DFT results

Crystal; Symmetry; System; Method; Remark; Result
amorphous Sb18Si7Te70Se5; -; -; r2SCAN+rVV10; a learned potential made the glass; "phonon contribution to the entropy at 300 K 5.89 k_B per atom; zero-point energy 19.8 meV per atom"
V5Al; Cmmm; -; PBEsol+DMFT; -; Sommerfeld coefficient γ 19.782 mJ/(mol K²)
Ca2Ni3N2; Cmce; -; r²SCAN; -; "ΔE_hull 56 meV per atom; atomisation energy per atom 4.55 eV/atom; electronic DOS g(E_F) 0.37 per eV per atom; bare electronic specific heat coefficient γ 6.16 mJ/(mol K²); crystal density 4.37 g/cm^3"
W3V; P4/mmm; -; r²SCAN; -; "lowest zone-centre optic mode frequency (negative when imaginary) 154.9 cm⁻¹; average linear thermal expansion coefficient at 300 K 4.664 10⁻⁶/K; mean Gruneisen parameter ⟨γ⟩ (300 K) 1.601; C_p at 300 K 94.48 J/(mol K); S(298.15 K) 119.76 J/(mol K)"
Sr3Ca2Ir; C2/c; -; r2SCAN+rVV10; -; "ΔE_hull 96 meV per atom; atomisation energy per atom 3.06 eV/atom; electronic DOS g(E_F) 0.64 per eV per atom; bare electronic specific heat coefficient γ 9.12 mJ/(mol K²); crystal density 3.52 g/cm^3; DFT+SOC formation energy -0.063 eV/atom"
Sr2Ni3Zn2; C2/m; -; r²SCAN; -; "ΔE_hull 55 meV per atom; atomisation energy per atom 3.05 eV/atom; electronic DOS g(E_F) 0.55 per eV per atom; bare electronic specific heat coefficient γ 9.10 mJ/(mol K²); crystal density 5.51 g/cm^3"
TiAl7; Fm-3m; -; PBEsol+DMFT; -; Sommerfeld coefficient γ 14.152 mJ/(mol K²)
Pd4PtCu; P2/m; -; r²SCAN; -; "ΔE_hull 13 meV per atom; atomisation energy per atom 4.38 eV/atom; electronic DOS g(E_F) 1.19 per eV per atom; bare electronic specific heat coefficient γ 16.86 mJ/(mol K²); crystal density 13.07 g/cm^3; DFT+SOC formation energy -0.055 eV/atom"
Hf3TiCN3; P3m1; -; PBEsol+DMFT; -; Sommerfeld coefficient γ 5.496 mJ/(mol K²)
Fe2NiPt9; P4/mmm; -; r²SCAN; -; "ΔE_hull 13 meV per atom; atomisation energy per atom 5.66 eV/atom; electronic DOS g(E_F) 0.75 per eV per atom; bare electronic specific heat coefficient γ 21.4 mJ/(mol K²); crystal density 18.33 g/cm^3; DFT+SOC formation energy -0.215 eV/atom"
SrRh2Cu4; I4/mmm; -; r²SCAN; -; "ΔE_hull 86 meV per atom; atomisation energy per atom 4.08 eV/atom; electronic DOS g(E_F) 0.50 per eV per atom; bare electronic specific heat coefficient γ 8.26 mJ/(mol K²); crystal density 8.55 g/cm^3"
Ca3SF3; R-3; -; r²SCAN; -; "entropy of lattice vibrations at 50 K 8.4 J/(mol K); entropy of lattice vibrations at 100 K 43.4 J/(mol K); entropy of lattice vibrations at 200 K 121.8 J/(mol K); entropy of lattice vibrations at 298 K 182.0 J/(mol K); entropy of lattice vibrations at 600 K 297.5 J/(mol K); entropy of lattice vibrations at 1000 K 385.0 J/(mol K)"
TiSnO3; P21/m; -; r2SCAN+rVV10; -; "heat capacity at 50 K and constant volume 20.5 J/(mol K); heat capacity at 100 K and constant volume 45.5 J/(mol K); heat capacity at 200 K and constant volume 79.5 J/(mol K); heat capacity at 298 K and constant volume 97.5 J/(mol K); heat capacity at 600 K and constant volume 116.0 J/(mol K); heat capacity at 1000 K and constant volume 121.5 J/(mol K)"
MgCo2Sn4; R-3m; -; r²SCAN; -; "ΔE_hull 72 meV per atom; atomisation energy per atom 3.44 eV/atom; electronic DOS g(E_F) 0.49 per eV per atom; bare electronic specific heat coefficient γ 8.12 mJ/(mol K²); crystal density 7.25 g/cm^3; DFT+SOC formation energy 0.017 eV/atom"
FeMn; Pmma; -; PBEsol+DMFT; -; Sommerfeld coefficient γ 8.484 mJ/(mol K²)
Zr2Pd2GaBi; I-42d; -; r²SCAN; -; "heat capacity at 50 K and constant volume 47.4 J/(mol K); heat capacity at 100 K and constant volume 103.8 J/(mol K); heat capacity at 200 K and constant volume 135.6 J/(mol K); heat capacity at 298 K and constant volume 142.8 J/(mol K); heat capacity at 600 K and constant volume 148.2 J/(mol K); heat capacity at 1000 K and constant volume 148.8 J/(mol K)"
cubic double perovskite barium zinc tungstate (Ba2ZnWO6); -; -; r2SCAN, harmonic, at constant volume; -; r²SCAN-calculated harmonic lattice heat capacity C_v at 298 K 204 J/(mol K)
Na2ScRuO6; I4/mmm; -; PBEsol+DMFT; -; Sommerfeld coefficient γ 10.34 mJ/(mol K²)
Hf2Co6B; Fm-3m; (001) plane strained biaxially by -0.75%; PBEsol+DMFT; -; Sommerfeld coefficient γ 32.211 mJ/(mol K²)
AuSb2Xe2F12; P-1; -; r2SCAN+rVV10; -; "entropy of lattice vibrations at 50 K 99 J/(mol K); entropy of lattice vibrations at 100 K 218 J/(mol K); entropy of lattice vibrations at 200 K 400 J/(mol K); entropy of lattice vibrations at 298 K 534 J/(mol K); entropy of lattice vibrations at 600 K 801 J/(mol K); entropy of lattice vibrations at 1000 K 1012 J/(mol K)"
Sr2Bi2O2Se3; C2/m; -; r²SCAN; -; "entropy of lattice vibrations at 50 K 55.8 J/(mol K); entropy of lattice vibrations at 100 K 141.3 J/(mol K); entropy of lattice vibrations at 200 K 261.9 J/(mol K); entropy of lattice vibrations at 298 K 342.9 J/(mol K); entropy of lattice vibrations at 600 K 493.2 J/(mol K); entropy of lattice vibrations at 1000 K 605.7 J/(mol K)"
HfP2S6; Fdd2; -; r2SCAN+rVV10; -; "heat capacity at 50 K and constant volume 52.2 J/(mol K); heat capacity at 100 K and constant volume 102.6 J/(mol K); heat capacity at 200 K and constant volume 161.1 J/(mol K); heat capacity at 298 K and constant volume 188.1 J/(mol K); heat capacity at 600 K and constant volume 214.2 J/(mol K); heat capacity at 1000 K and constant volume 220.5 J/(mol K)"
MgSc2Co; P4/mmm; -; PBEsol+DMFT; -; Sommerfeld coefficient γ 10.416 mJ/(mol K²)
ScCo4Ge6; I-42m; -; PBEsol+DMFT at 600 K with a fixed double counting; -; "spectral weight on magnetic ions normalised to the total at the poorer edge of the DMFT energy gap, assigned 0 if there is no gap or a broad band sets it 0.00 %; electronic heat capacity coefficient by DMFT 13.8 mJ/(mol K²)"